Computed values

Q: What does GGA-PBEsol give for RbRhS₂ [No. 166] (remark: doubtful)?
A: The mean electronic dielectric constant ε_∞ is 10.48, the isotropic average of the lattice thermal conductivity tensor at 300 K is 9.493 W/(m·K), the lattice thermal conductivity perpendicular to the c axis at 300 K is 12.21 W/(m·K), the c-axis component of the lattice thermal conductivity tensor at 300 K is 4.050 W/(m·K), the lattice thermal conductivity (κ_xx + κ_yy + κ_zz)/3 at 300 K with one isotope per element is 9.678 W/(m·K) and the directionally averaged long-wavelength refractive index is 3.237.

Q: What does GGA-PBEsol give for InHI [Immm]?
A: The mean electronic dielectric constant ε_∞ is 7.001 and the directionally averaged long-wavelength refractive index is 2.646.

Task: estimate the GGA-PBEsol result for zircon-type HfSiO₄.
Answer: mean electronic dielectric constant ε_∞ 3.998, directionally averaged long-wavelength refractive index 2.000 and birefringence (n_e − n_o) 0.058
Measurements on HfSiO4 (phase not stated) find an electronic permittivity of 3.8.

Task: estimate the AM05 result for Na₄H₂O₂BrCl [No. 6].
Answer: mean electronic dielectric constant ε_∞ 2.576 and directionally averaged long-wavelength refractive index 1.605

Task: estimate the HLE16 result for BaScF₅ [No. 123].
Answer: mean electronic dielectric constant ε_∞ 2.610, directionally averaged long-wavelength refractive index 1.615 and birefringence (n_e − n_o) -0.083

Q: What does r2SCAN+D3(BJ)-ATM give for tetragonal YNbO4 [I41/a]?
A: The mean electronic dielectric constant ε_∞ is 4.421, the directionally averaged long-wavelength refractive index is 2.103 and the birefringence (n_e − n_o) is -0.065.

Task: estimate the GGA-PBEsol result for MgBeHg₂Te₄ [No. 121] (remark: doubtful).
Answer: mean electronic dielectric constant ε_∞ 10.40 and directionally averaged long-wavelength refractive index 3.225

Task: estimate the GGA-PBEsol result for ordered AlAs₀.₂Sb₀.₈ [No. 119] (remark: doubtful).
Answer: mean electronic dielectric constant ε_∞ 11.86 and directionally averaged long-wavelength refractive index 3.444

Q: What does GGA-PBEsol give for Al2AsSb [P-4m2] (remark: doubtful)?
A: The mean electronic dielectric constant ε_∞ is 11.24 and the directionally averaged long-wavelength refractive index is 3.353.

Q: What does r²SCAN give for NH₄Cl [No. 215]?
A: The mean electronic dielectric constant ε_∞ is 2.720, the directionally averaged long-wavelength refractive index is 1.649 and the birefringence (n_e − n_o) is 0.000.
In experiments on NH4Cl (CsCl type, Pm-3m), the electronic permittivity is 2.62. In experiments on NH4Cl (solid, Pm-3m), the refractive index is 1.642 (at 589 nm, cubic).

Q: What does r²SCAN give for Au2Al2Se3Te [C2]?
A: The mean electronic dielectric constant ε_∞ is 8.072 and the directionally averaged long-wavelength refractive index is 2.841.